[HSE06] amorphous Zr33.33O66.67, Sn-on-Zr substitution (remark: this method missed its lab check; a learned potential made the glass): standard deviation over sites of the vertical charge transition level above the VBM, charge -1 to 0 = 0.38 eV, standard deviation over sites of the vertical charge transition level above the VBM, charge -1 to -2 = 0.30 eV, standard deviation over sites of the vertical charge transition level above the VBM, charge -2 to -1 = 0.12 eV
[HSE06] amorphous Hf18.18Si18.18N18.18O45.45, O-on-N antisite defect (remark: this method missed its lab check in oxides; a learned potential made the glass): standard deviation over sites of the vertical charge transition level above the VBM, charge -1 to 0 = 1.10 eV
[HSE06] amorphous Zr2Al2O7, interstitial Co (remark: this method missed its lab check; a learned potential made the glass; only 2 of 6 sites gave a value): standard deviation over sites of the vertical charge transition level above the VBM, charge +3 to +4 = 0.24 eV
[HSE06] amorphous La40O60, H-on-O substitution (remark: this method missed its lab check; a learned potential made the glass): standard deviation over sites of the vertical charge transition level above the VBM, charge 0 to +1 = 0.13 eV
[HSE06] amorphous InGaZnO4, nickel substituting for gallium (Ni(Ga)) (remark: this method missed its lab check; a learned potential made the glass; often inside a band): standard deviation over sites of the vertical charge transition level above the VBM, charge 0 to -1 = 0.28 eV